Computed values

compound  space group  system  experiment  functional  remark  result
CaI2  P-3m1  -  a = 4.48 Å (CdI2 type)  r2SCAN  -  lattice parameter a 4.518 Å; lattice parameter c 7.250 Å
Sm2BiTe  R-3m  -  -  phonons alone in r2SCAN, at 300 K  -  r2SCAN electron mean free path at 300 K 7.1 nm
HfZrO4  No. 4  -  -  HSE06  -  theoretical E_gap 5.7 eV
CuZn2F8  C2/m  -  -  r2SCAN  -  fractional change in magnetic moment per fractional change in volume 0.56; hydrostatic bulk modulus 72.5 GPa
C3H7MnNO6  No. 33  -  -  r2SCAN+U+rVV10  -  stiffness matrix element C44 9.6 GPa; stiffness matrix element C55 10.7 GPa; stiffness matrix element C66 14.5 GPa
Zn2GeSiP4  No. 82  -  -  PBEsol  -  ΘD (elastic) 458.9 K
Ba6Mn5OS15  No. 20  -  -  r2SCAN  -  a-axis hole mass mh,a 0.63 m_0; c-axis hole mass mh,c 3.0 m_0; hole effective mass along b 22 m_0
Ta2P3  No. 187  -  -  r2SCAN  without LO-TO splitting  ω_max(Γ) 532 cm⁻¹
RhSbTe  No. 198  -  -  r2SCAN  -  maximum phonon frequency 236 cm⁻¹; highest Γ-point LO phonon wavenumber 236 cm⁻¹; first moment of the normalized phonon density of states 156 cm⁻¹; Debye temperature from the mean lattice vibrational frequency 299 K; maximum phonon gap 0 cm⁻¹; zero-point energy correction 29.0 meV per atom
Cu2GaAlTe4  No. 31  H_i defect  -  the study of a defect in HSE06 (with r2SCAN+rVV10's lattice and size correction)  -  donor ionisation energy EC − ED calculated with HSE06 0.93 eV; defect acceptor ionization energy EA − EV calculated with HSE06 0.38 eV; HSE06-calculated depth ΔE of the deepest defect level from the closer of Ec and Ev 0.38 eV; HSE06 formation energy of H_i⁺ at the VBM (H2 gas reference) 1.70 eV
LaRhGa3  No. 107  -  -  r2SCAN  metallic, and in good metals electrons carry most of the heat  ratio of bulk to shear moduli (K/G) 2.80; longitudinal acoustic velocity 4.23 km s⁻¹; speed of sound (transverse waves) 2.08 km s⁻¹; average speed of sound 2.34 km s⁻¹; T_Debye 258 K; minimum lattice thermal conductivity κ_min 0.64 W/mK
BaCuFeF7  No. 5  -  -  r2SCAN+U  -  stiffness matrix element C46 5.2 GPa